[HSE06] Br9K3Ti2 in #4: calculated band gap = 2.6 eV
[HSE06] B1 AlN: calculated band gap = 6.1 eV [expt.: AlN (P63mc): band gap = 6.02 eV]
[r2SCAN with HSE06 band edges] Bi3Ta/a-SiO2 (remark: a learned potential made the glass; doubtful): p-type Schottky barrier height = 5.18 eV
[r²SCAN] Y6Ag5Sb in Immm: PDOS(E_F) of yttrium 4d orbitals per eV per atom of Y = 1.02, PDOS(E_F) of silver 4d orbitals per eV per atom of Ag = 0.066, PDOS(E_F) of antimony 5s orbitals per eV per atom of Sb = 0.013, PDOS(E_F) of antimony 5p orbitals per eV per atom of Sb = 0.22